DFT results

r²SCAN gives NaGaSi [P4/nmm, No. 129] a cell volume of 124.2 Å³ and a number of atoms in the cell of 6.
PBE gives rock-salt InP [Fm-3m, No. 225] a cell volume of 169.8 Å³ and a number of atoms in the cell of 8.
PET-OMAD-S+D3(BJ) (machine-learned potential) predicts that Mg3P2 [Pn-3m, No. 224] has a cell volume of 205.6 Å³ and a number of atoms in the cell of 10.
LDA gives ordered Sn0.2Si0.8 [I4_1/amd, No. 141] a cell volume of 444.5 Å³ and a number of atoms in the cell of 20.
r²SCAN predicts that Li3CuAl5 [P-3m1, No. 164] has a cell volume of 302.6 Å³ and a number of formula units Z of 2.
r²SCAN gives VRu2 [Immm, No. 71] a cell volume (Z = 2) of 80.97 Å³.
PBEsol predicts that β-ZnMoO4 has a cell volume of 129.8 Å³, a number of formula units Z of 2 and a volume per atom of 10.81 Å³.
MACE-MPA-0 (machine-learned potential) predicts that Sn4SSeTe2 [R3m] has a cell volume (hexagonal axes, 24 atoms) of 705.7 Å³.